rhombohedral Ni2Fe3Ti(PO4)6 (R3) | r2SCAN+U | stiffness matrix element C15: 2.2 GPa